With r2SCAN, we obtain for rubidium perbromate (space group No. 62) a bulk elastic modulus of 17 GPa.
With SevenNet-0 (machine-learned potential), we obtain for SrGaB₂S₆ (space group No. 148) a shear modulus (VRH average) of 10.01 GPa, an isotropic Young's modulus in the Voigt–Reuss–Hill (VRH) scheme of 27.99 GPa, an elastic constant C11 of 69.51 GPa, an elastic constant C12 of 48.43 GPa, an elastic constant C13 of 33.33 GPa and an elastic constant C33 of 54.26 GPa.